Calculated properties

When Na2HfS3 in C2/m is calculated with r²SCAN, the magnetic moment per atom is 0.00 μB per atom. When CaI2 (calcium iodide) in #227 is calculated with r2SCAN+rVV10, the ΔEf is -1.84 eV per atom. Experimentally, CaI2 (P-3m1) has a formation enthalpy of -535.9 kJ/mol (298 K). When B2PSb in #115 (at 8 GPa) is calculated with LDA, the mean atomic volume is 13.4 Å3/atom. We ran r2SCAN+rVV10 on Mg3P8Si6 in #212 and found that its ΔEf is -0.40 eV per atom. We ran HSE06 on β-platinum(II) iodide and found that its calculated minimum direct band gap is 2.09 eV. When Cu2MgO4 in C2/c is calculated with LDA, the ΔEf is -1.33 eV per atom. When Sr9Ca9Ni2 in R3m is calculated with r²SCAN, the density ρ is 2.34 g/cm³, the formation energy with respect to competing phases is 27 meV per atom, the atomization energy per atom is 2.20 eV per atom and the DOS at the Fermi level is 0.87 per eV per atom. When Ca2Os2I in P63/mmc is calculated with r2SCAN+rVV10, the ΔEf is -0.56 eV per atom. We ran r²SCAN on Ba2H5NiPd in #107 and found that its magnetic moment per atom is 0.03 μB per atom. We ran PET-OMAD-S (machine-learned potential) on NbW2 in #164 and found that its mean atomic volume is 16.2 Å3/atom. We ran DD-RSH-CAM with spin-orbit coupling on BrCl4Rb2Sb in #8 and found that its calculated excess of the smallest direct bandgap over the fundamental bandgap at the DD-RSH-CAM level is 0.27 eV. We ran r²SCAN on BiF2HO in #9 and found that its density ρ is 6.84 g/cm³, its formation energy with respect to competing phases is 58 meV per atom and its atomization energy per atom is 3.74 eV per atom. We ran PBE on thortveitite-type scandium pyrogermanate and found that its ΔEf is -2.51 eV per atom. When BaKNbO4 in #8 is calculated with r²SCAN, the ε_elec from r2SCAN is 4.10. We ran rev-vdW-DF2 on cesium silver indium chloride double perovskite in #225 and found that its calculated minimum direct band gap is 0.87 eV. When B2Rh3Y in #191 is calculated with r²SCAN, the Allen-Dynes logarithmic average frequency ωln calculated with the r2SCAN functional is 13.5 meV, the clean-limit London penetration depth (r2SCAN) is 53 nm, the ξ_clean (r²SCAN) is 100 nm, the spread of SC gap Δ(k) over the FS, r2SCAN is 96 %, the λep⟨(ħω)²⟩ with the r²SCAN functional is 429 meV² and the thermodynamic critical magnetic field at 0 K is 47 mT. When Au3CsS2 in #164 is calculated with r²SCAN, the harmonic mean of the directional hole effective masses is 0.587 m₀. When C2SiTa in #166 is calculated with PBE, the calculated Eg is 0.00 eV. When NaScAs2O7 in C2 is calculated with r²SCAN, the density ρ is 3.81 g/cm³, the formation energy with respect to competing phases is -23 meV per atom and the atomization energy per atom is 4.91 eV per atom. We ran PBE on O6Sr2TiZr in #225 and found that its average electron effective mass is 0.60 m₀. When the α-molybdenum monoboride (110) surface (6.5 Å film) is calculated with LDA, the near-Fermi-level density of states (DOS, window half-width ≈ 0.4 eV) is 0.500 states/eV per atom. When Ra2NiPdH6 in I4mm is calculated with r²SCAN, the magnetic moment per atom is 0.00 μB per atom. We ran GFN1-xTB (tight binding) on rock-salt titanium carbide in #225 (remark: without LO-TO splitting) and found that its highest optical phonon frequency at Γ is 381 cm⁻¹. We ran PBEsol on AlAsBN in #160 (at 4 GPa) and found that its cell length a is 3.225 Å, its c is 16.12 Å, its density ρ is 4.347 g/cm³, its average distance from each atom to its closest neighbor is 1.779 Å, its shortest Al–X distance (X in the first shell) is 1.939 Å and its distance from aluminum to the furthest atom in its first coordination sphere is 1.939 Å. When BaCd2Pd2 in #139 is calculated with r²SCAN, the ΔEf is -0.51 eV per atom. We ran r2SCAN+U on KO8S2V in #12 and found that its density ρ is 2.82 g/cm³. We ran optB86b-vdW on hexagonal close-packed zirconium (at 2 GPa) (remark: without LO-TO splitting) and found that its highest optical phonon frequency at Γ is 170 cm⁻¹. We ran r²SCAN on CaCu2Si2 in #139 and found that its −Re(ε)/Im(ε) at a wavelength of 800 nm is 0.81, its reflectance (800 nm) is 63 %, its daylight transmittance at a film thickness of 10 nm is 47 %, its absolute reflectance anisotropy between polarizations at 800 nm is 19 points and its ωp,mid/ωp,max (principal values) is 0.85. When epsilon-zirconium dihydride in #139 is calculated with r²SCAN, the maximum phonon frequency ω_max at the Gamma point (no NAC) is 1330 cm⁻¹, the lowest optical phonon frequency is 1004 cm⁻¹ and the frequency ω for in-phase motion of hydrogen and its periodic copies is 1144 cm⁻¹. When BiCu2O4Tl in #44 is calculated with r2SCAN+rVV10, the maximum altermagnetic spin splitting is 0.19 eV, the average altermagnetic (AM) splitting of opposite-spin bands is 0.042 eV and the altermagnetic (AM) stabilisation energy ΔE = min(E_non-AM) − min(EAM) is 13.6 meV per magnetic atom. When CaMgN4Zr2 in #166 is calculated with r²SCAN, the ΔEf is -1.68 eV per atom. We ran TPSS on B2CoFe in #31 and found that its near-Fermi-level density of states (DOS, window half-width ≈ 0.4 eV) is 0.623 states/eV per atom, its spin polarization near the Fermi level is -47.19 % and its maximum local spin moment is 1.328 μB.